{"compound": "Sc2Ni2Sn", "space_group": "#127", "method": "PBEsol + SOC", "resistivity at room temperature with current parallel to a [μΩ cm]": 43, "c-axis resistivity at room temperature [μΩ cm]": 15}